DFT results

Crystal; Method; Remark; Relative total energy (P4mm phase taken as zero) [meV per atom]
tausonite (SrTiO3); r²SCAN; doubtful: it includes the strain energy of another functional's geometry; -0.140